DFT results

LDA run on MgHgO2 [P3m1] finished: unit cell volume (4 atoms) = 56.32 Å³
OFR2 run on intermetallic TiWPtAl₃ [Amm2, No. 38] finished: unit cell volume (Z = 2) = 178.8 Å³
r2SCAN run on intermetallic Lu₂RhIn₈ [P4/mmm, No. 123] finished: unit cell volume (Z = 1) = 251.1 Å³
r²SCAN+rVV10 run on SnGeAs [R-3m] finished: unit cell volume (hexagonal axes) = 464.6 Å³, number of atoms in the cell = 18
vdW-DF-cx run on YAgTe₂ (yttrium silver telluride) [C2/m, No. 12] finished: unit cell volume = 221.7 Å³, number of formula units Z = 2
r2SCAN run on LiSrCuO₂ (lithium strontium copper oxide) [P4₁22, No. 91] finished: unit cell volume = 269.8 Å³, number of formula units Z = 4, volume per atom = 13.49 Å³
r2SCAN run on ordered In₀.₇₅Ga₀.₂₅Te [I422, No. 97] finished: unit cell volume (16 atoms) = 515.6 Å³
vdW-DF run on Ta₃PbC (tantalum lead carbide) [Cmcm, No. 63] finished: unit cell volume (20 atoms) = 361.5 Å³
r2SCAN run on Y8GaGe5 [I-4] finished: unit cell volume (Z = 2) = 695.2 Å³
PET-OMat-S (machine-learned potential) run on CoPtNi₆Si₈ (cobalt platinum nickel silicide) [Pm, No. 6] finished: unit cell volume (16 atoms) = 200.0 Å³
r²SCAN+rVV10 run on PtAs₂O₂ [R3̄m, No. 166] finished: unit cell volume (hexagonal axes) = 244.3 Å³, number of formula units Z = 3, volume per atom = 16.29 Å³
r2SCAN run on LiRuP₃ (lithium ruthenium phosphide) [P6₃/mmc, No. 194] finished: unit cell volume (10 atoms) = 156.3 Å³, volume per atom = 15.63 Å³
PET-OMat-S (machine-learned potential) run on intermetallic Ag₄In₅ [C2/m, No. 12] finished: unit cell volume = 417.3 Å³, number of atoms in the cell = 18
rSCAN run on CuAl [P4/mmm] finished: unit cell volume (Z = 1) = 26.22 Å³
PBEsol run on Sc₄GaAs₅ (scandium gallium arsenide) [Imm2, No. 44] finished: unit cell volume = 532.4 Å³, number of atoms in the cell = 20
r²SCAN+rVV10 run on KGeI₃ (potassium germanium triiodide) [P2₁/m, No. 11] finished: unit cell volume (Z = 2) = 394.0 Å³
PET-OMAD-S (machine-learned potential) run on K₂PbCl₄ (potassium tetrachloroplumbate(II)) [C2/m, No. 12] finished: unit cell volume = 430.2 Å³, number of atoms in the cell = 14
r2SCAN run on intermetallic Fe₂ZrGa [Fm3̄m, No. 225] finished: unit cell volume = 238.1 Å³, number of atoms in the cell = 16, volume per atom = 14.88 Å³
r2SCAN run on LuAl₃C₃ (lutetium aluminum carbide) [P6₃/mmc, No. 194] finished: unit cell volume (14 atoms) = 169.4 Å³, volume per atom = 12.10 Å³
r2SCAN run on Pt2Zn [P2/m] finished: unit cell volume (Z = 4) = 175.1 Å³, volume per atom = 14.59 Å³
HISS run on intermetallic YFe₂Zn [R3m, No. 160] (remark: doubtful: it relaxed to a cell whose proportions differ from the given one's by over 8%) finished: unit cell volume (hexagonal axes, 12 atoms) = 226.9 Å³
LDA run on Zr2N [I41/amd] finished: unit cell volume = 188.3 Å³, number of formula units Z = 4
PBE0+SOC run on ordered Cd₀.₄Hg₀.₆S [R3m, No. 160] finished: unit cell volume (hexagonal axes, 30 atoms) = 766.1 Å³
PET-OMAD-S+D3(BJ) (machine-learned potential) run on Nb₃VO₁₀ (niobium vanadium oxide) [Pm, No. 6] finished: unit cell volume = 186.0 Å³, number of formula units Z = 1